Formula, Symmetry, Method, Result
Ti8PdZn3, P4/mmm, r²SCAN, C11 202 GPa; C12 70.2 GPa; C13 116 GPa; C33 146 GPa; C44 112 GPa; C66 55.3 GPa
La4RhSi3, Pmm2, r²SCAN, C44 26.5 GPa; C55 12.9 GPa; C66 42.9 GPa